DFT-HSE06 run on monoclinic HfO2 [P21/c], Nb on Hf's site next to interstitial N (remark: Nb_Hf–N_i can rearrange into a lower defect; shallow levels aren't counted) finished: highest charge state in which the defect is stable = 4 e, minimum stable charge = -4 e
DFT-HSE06 run on wurtzite BeO [P63mc], F on O's site (remark: shallow levels aren't counted) finished: highest charge state in which the defect is stable = 1 e
DFT-HSE06 run on 4H-SiC, nitrogen at the carbon position neighboring a silicon-on-carbon antisite (remark: shallow levels aren't counted) finished: highest charge state in which the defect is stable = 1 e, minimum stable charge = -1 e
DFT-HSE06 run on α-Al₂O₃ [R3̄c], silicon at the aluminum position neighboring zinc at the aluminum position (remark: shallow levels aren't counted) finished: highest charge state in which the defect is stable = 2 e
DFT-HSE06 run on Si₂N₂O [Cmc2₁], aluminum at the silicon position neighboring carbon at the nitrogen position (remark: the host may rearrange around Al_Si–C_N(+2); shallow levels aren't counted) finished: highest charge state in which the defect is stable = 2 e
DFT-HSE06 run on monoclinic ZrO₂ [P2₁/c], silicon at the zirconium position neighboring strontium at the zirconium position (remark: the host may rearrange around Si_Zr–Sr_Zr(0); a level of Si_Zr–Sr_Zr may be missing; shallow levels aren't counted) finished: highest charge state in which the defect is stable = 0 e
DFT-HSE06 run on wurtzite GaN [P63mc], Li on Ga's site next to Li on Ga's site (remark: the host may rearrange around Li_Ga–Li_Ga(0); shallow levels aren't counted) finished: highest charge state in which the defect is stable = 0 e
DFT-HSE06 run on argutite (GeO₂), aluminum at the germanium position neighboring an oxygen vacancy defect (remark: shallow levels aren't counted) finished: highest charge state in which the defect is stable = 1 e, minimum stable charge = -1 e